First-principles data

Q: What does strained cells' levels (r²SCAN, without spin-orbit coupling) give for beta-magnesium silicide?
A: The hole deformation potential is 2.7 eV.

Task: estimate the strained cells' levels (r²SCAN, without spin-orbit coupling) result for Au3TaTe4 (space group P-43m) (temperature: 300, bands: hse06, carriers: holes, doping: 19).
Answer: hole deformation potential 1.5 eV